First-principles data

Compound	Symmetry	Theory	Distance to the convex hull [meV/atom]	Cohesion energy [eV/atom]	N(EF) [per eV per atom]	Band-structure Sommerfeld coefficient γ_band [mJ/(mol K²)]	Mass density [g/cm3]
Y₄ZnSi₃	#25	r2SCAN	5	4.78	0.48	9.04	4.70